DFT results

[r²SCAN] Sr₃WO₆ (R-3): highest polar longitudinal frequency = 682 cm-1
[r²SCAN] BaPr₂ZnO₅ (I4/mcm): highest polar longitudinal frequency = 650 cm-1
[r²SCAN] BaCa2Si3O9 (P-1): highest polar longitudinal frequency = 1113 cm-1
[r²SCAN] Y₂Si₂O₇ (Pnma): highest polar longitudinal frequency = 1075 cm-1
[r²SCAN] Ag₂GeF₆ (P2₁/c): highest polar longitudinal frequency = 628 cm-1
[r2SCAN+U and HSE06] SrMgNiF₆ (P-31c): highest polar longitudinal frequency = 541 cm-1
[r2SCAN and HSE06] Y₄MnS₇ (Cm): highest polar longitudinal frequency = 355 cm-1
[r²SCAN] BaSr3Ge2 (Pmc21): highest polar longitudinal frequency = 166 cm-1
[r²SCAN] LiScSiO₄ (Pnma): highest polar longitudinal frequency = 1085 cm-1
[GGA-PBEsol] hexagonal GdInO₃: highest polar longitudinal frequency = 614 cm-1
[r2SCAN+U and HSE06] 2H delafossite CuFeO₂: highest polar longitudinal frequency = 706 cm-1
[r2SCAN+rVV10 and HSE06] C₆H₂₆As₂Mn₃N₈S₆ (P-1): highest polar longitudinal frequency = 3458 cm-1
[r2SCAN and r2SCAN+rVV10] Sn(NH2)2F2 (C2/m): highest polar longitudinal frequency = 3514 cm-1
[r2SCAN+U and HSE06] Sc₄V₂O₉ (P-3c1): highest polar longitudinal frequency = 746 cm-1
[r²SCAN] Mg₂TaN₃ (C2/m): highest polar longitudinal frequency = 734 cm-1
[r2SCAN and r2SCAN+rVV10] CsAuSe₃ (C2/c): highest polar longitudinal frequency = 237 cm-1
[r2SCAN and r2SCAN+rVV10] Rb₂(OH)Br (P2₁/m): highest polar longitudinal frequency = 3751 cm-1
[r²SCAN] ZnHfN₂ (P3m1): highest polar longitudinal frequency = 751 cm-1
[r2SCAN+U and HSE06] HfVO₄ (P2/c): highest polar longitudinal frequency = 850 cm-1
[r2SCAN and r2SCAN+rVV10] BiIn₂Te₄ (P4/nnc): highest polar longitudinal frequency = 197 cm-1
[r²SCAN] K₂B₆H₆ (Fm-3m): highest polar longitudinal frequency = 2558 cm-1
[r2SCAN+rVV10 and HSE06] C₁₀H₁₀Br₄MnN₂ (C2/c): highest polar longitudinal frequency = 3270 cm-1
[r2SCAN and r2SCAN+rVV10] Ag2CdSiTeSe3 (Cm): highest polar longitudinal frequency = 420 cm-1
[r2SCAN+rVV10 and PBEsol+U] Zn₂MnTe₃ (Cc): highest polar longitudinal frequency = 212 cm-1